Simulation summary

According to r2SCAN+rVV10, ZrB2(10-11) covered by Th(111) has an ideal work of separation (W_sep) of 2.82 J/m², a shortest nearest-neighbour distance across the interface of 2.61 Å and a ΔΦ (Th relative to ZrB2) of -0.58 eV.
According to r2SCAN, Sc3InS6 in R3, #146 has a cell volume per atom of 21 A^3/atom.
Experiment gives MgCr2O4 (Fd-3m) a = 8.333 Å (picrochromite, spinel, 299 K, X-ray diffraction). According to PBE+D3, magnesiochromite (MgCr2O4) has a lattice parameter a of 8.334 Å.
At the r2SCAN level, K2ZrH6 in Ama2, #40 shows an energy above the convex hull of 9 meV atom⁻¹, a cohesive energy of 2.80 eV/atom and a volumetric mass density of 2.46 g/cm³.
At the r2SCAN+rVV10 level, PtIn2Bi2Se2 in C2/m, #12 shows an ε2 at 3 eV excluding the intraband (Drude) term of 15 and an ε2 at 5 eV excluding the intraband (Drude) term of 7.1.
When Nd2Te3 (Th3P4 type, I-43d) is measured, the band gap is 0.6 eV. At the DD-RSH-CAM level, Nd2Te3 in Pnma, #62 (after r2SCAN+rVV10 structural relaxation) (remark: 4f levels left out) shows a computed direct band gap of 0.34 eV.
At the r2SCAN level, SrPtAs in I41md, #109 shows an absorption cross section per particle volume (C_abs/V) for a small sphere immersed in water, 400 to 700 nm of 21 μm²/μm³ and an absorption cross section per particle volume (C_abs/V) for a small sphere immersed in water, 700 to 1350 nm of 10 μm²/μm³.
According to r2SCAN with HSE06 band edges, a potassium substitutional on barium (K_Ba) in Ba2LaTaO6 in P21/c, #14 (growth conditions most conducive to defect formation) has a formation energy (charge +1, Fermi level at VBM) of 0.45 eV, a formation energy (charge 0, Fermi level at VBM) of 1.25 eV and a formation energy (charge -1, Fermi level at VBM) of 2.15 eV.
At the r2SCAN level, delta-ZnAu2(CN)4 in C2/c shows a nearest-neighbour C–N distance of 1.16 Å, a nearest-neighbour Zn–N distance of 1.95 Å and a nearest-neighbour Au–C distance of 1.97 Å.
According to HSE06, the random-alloy phase of Gd0.125Y0.875VO3 in Pnma, #62 has a computed bandgap energy of 2.4 eV.
According to r2SCAN with HSE06 band edges, a silicon substitutional on antimony (Si_Sb) in BaNbSbO6 in P-31c, #163 (remark: further charges may be stable) has a (+/0) donor level below the conduction band of 3.15 eV, a (0/-) acceptor level above the valence band of 1.46 eV and a (0/-) acceptor level below the conduction band of 2.75 eV.
According to r2SCAN+rVV10, SrLa2MgN in P4/mmm, #123 has a Sr 4d partial density of states at the Fermi level per eV per Sr atom of 0.97, a La 5d partial density of states at the Fermi level per eV per La atom of 1.55, a La 4f partial density of states at the Fermi level per eV per La atom of 0.080 and a N 2p partial density of states at the Fermi level per eV per N atom of 0.050.